{"compound": "Co2CuNi3(100)", "space_group": "P4/mmm", "system": "top layer a half-occupied layer of Ni, then Co2Cu", "method": "r2SCAN", "vacuum work function [eV]": 4.4}
{"compound": "Ga3NiSi2Y3(10-10)", "space_group": "P-62m", "system": "17.6 Å film", "method": "PBEsol", "vacuum work function [eV]": 3.1}
{"compound": "NbRh", "system": "film with its surfaces parallel to the (001) planes, about 11 Å thick", "method": "BLYP", "vacuum work function [eV]": 4.0}
{"compound": "Ta2WOs", "space_group": "Fm-3m", "system": "(211) surface", "method": "r2SCAN", "vacuum work function [eV]": 4.1}
{"compound": "Pt3Ru4(110)", "space_group": "I4/mmm", "system": "5.7 Å film", "method": "PBEsol", "vacuum work function [eV]": 5.2}
{"compound": "CSc(001)", "space_group": "Pnma", "method": "r2SCAN", "vacuum work function [eV]": 3.5}
{"compound": "Zr2Co2In", "space_group": "P4/mbm", "system": "(201) surface", "method": "r2SCAN", "vacuum work function [eV]": 4.0}
{"compound": "Mo3W(100)", "space_group": "P4/mmm", "system": "top layer WMo, then 2 Mo", "method": "r2SCAN", "vacuum work function [eV]": 3.9}